Calculated properties

orthorhombic intermetallic Ru2InPb3 (space group Fmmm) / HSE06 / formation energy from the elements 0.28 eV per atom
zinc blende Si0.5Sn0.5 / r2SCAN / density ρ 4.482 g/cc / mean nearest-neighbour distance 2.604 Å / unit-cell parameter a 6.014 Å / mean separation ⟨d⟩ between tin and its 4 closest neighbors 2.604 Å
V2O3 (space group Ibca) / r2SCAN+U / G-modulus 87 GPa / Young modulus 229 GPa; vs lab value: V2O3 (α-Al2O3 type (trigonal), R-3c): shear modulus = 81.2 GPa (single crystal, 298 K, Hill average, ultrasonic pulse)
SrAg2O4 (space group I41/a), at 600 K / r2SCAN / frequency at 50% cumulative lattice thermal conductivity for 100 nm grains 71 1/cm / frequency at 90% cumulative lattice thermal conductivity for 100 nm grains 150 1/cm